Calculated properties

KNa$_{4}$I$_{5}$ in R$\bar{3}$m / AM05 / cell volume (hexagonal axes) 1096 Å³ / number of formula units Z 3
GaNbC$_{2}$ in P6$_{3}$mc / r2SCAN meta-GGA / cell volume 108.3 Å³ / number of atoms in the cell 8
Ga$_{4}$Sb$_{3}$P in P$\bar{4}$3m / DFT (PBEsol) / cell volume 209.1 Å³ / number of formula units Z 1
HfLu$_{2}$Au in P4/mmm / MS-B86bl / cell volume 92.94 Å³ / number of atoms in the cell 4
YCu$_{5}$S$_{4}$ in Pna2$_{1}$ / r2SCAN+rVV10 / cell volume 665.6 Å³ / number of formula units Z 4 / volume per atom 16.64 Å³
BaAl$_{2}$SnO$_{6}$ in P4/mmm / MACE-MPA-0 (machine-learned potential) / cell volume (Z = 1) 113.4 Å³
LiHF2 in R-3m / DFT (PBEsol) / cell volume (hexagonal axes, Z = 3) 100.8 Å³
Cs$_{5}$Sr$_{2}$F$_{9}$ in C2/m / r2SCAN meta-GGA / cell volume 781.4 Å³ / number of atoms in the cell 32
cubic indium mononitride / DFT (PBE) / cell volume (Z = 4) 127.9 Å³
Ba$_{2}$ZrTiN$_{4}$ in P4mm / vdW-DF-cx / cell volume 134.6 Å³ / number of formula units Z 1 / volume per atom 16.83 Å³
Bi$_{2}$PtO$_{6}$ in P2$_{1}$/c / r2SCAN+rVV10 / cell volume 478.8 Å³ / number of formula units Z 4 / volume per atom 13.30 Å³
CsCuHg$_{2}$S$_{3}$ in P4$_{2}$/mmc / r2SCAN meta-GGA / cell volume (14 atoms) 359.2 Å³ / volume per atom 25.66 Å³
MnCoB$_{3}$ in Cmcm / r2SCAN meta-GGA / cell volume 154.0 Å³ / number of atoms in the cell 20
γ-disilver tungstate / HSE06 hybrid DFT / cell volume 841.7 Å³ / number of formula units Z 8
Sb$_{2}$Se$_{2}$S in P2$_{1}$/m / DFT (PBEsol) / cell volume 257.6 Å³ / number of formula units Z 2 / volume per atom 25.76 Å³
BaAu2GeS2Se2 in P21212 / r2SCAN meta-GGA / cell volume (16 atoms) 430.2 Å³
Hf$_{6}$RuRh in I4/mmm / BLYP / cell volume (Z = 2) 326.3 Å³
MgCdHg$_{2}$Te$_{4}$ in P3m1 / HSE06 hybrid DFT / cell volume 279.8 Å³ / number of formula units Z 1
Ti2SiO6 in C2 / SevenNet-0 (machine-learned potential) / cell volume 325.2 Å³ / number of atoms in the cell 18 / volume per atom 18.07 Å³
Sn2HfS2Se4 in P3m1 / r2SCAN+rVV10 / cell volume 224.4 Å³ / number of formula units Z 1 / volume per atom 24.94 Å³
La$_{3}$PtSn in Pnma / r2SCAN meta-GGA / cell volume (Z = 4) 627.6 Å³
PbBi$_{2}$S$_{2}$Te$_{2}$ in I$\bar{4}$m2 / PET-MAD-S 1.6 (machine-learned potential) / cell volume 434.1 Å³ / number of atoms in the cell 14
PtSnS in Pca2$_{1}$ / r2SCAN meta-GGA / cell volume (12 atoms) 233.9 Å³
InNbCu4 in F-43m / vdW-DF-cx (remark: doubtful) / cell volume (24 atoms) 333.5 Å³